* monoclinic V2CoO6, temp. 600 K: r2SCAN+U median free path ℓ of the phonons that carry heat 2.0 nm, median group velocity vg of the heat carriers 3.3 km s⁻¹, τ_median of heat-conducting phonons 0.66 ps
* Co3O2F4 (P2_1/c, #14), temp. 600 K: r2SCAN+U median free path ℓ of the phonons that carry heat 7.3 nm, median group velocity vg of the heat carriers 3.1 km s⁻¹, τ_median of heat-conducting phonons 2.2 ps
* La2Ta3O8S2 (Pnnm), at 600 K: r2SCAN median free path ℓ of the phonons that carry heat 22 nm, median group velocity vg of the heat carriers 2.6 km s⁻¹, τ_median of heat-conducting phonons 7.5 ps
* Ti(PO4)F (C2/c), at 600 K: r2SCAN median free path ℓ of the phonons that carry heat 6.8 nm, median group velocity vg of the heat carriers 3.7 km s⁻¹, τ_median of heat-conducting phonons 1.9 ps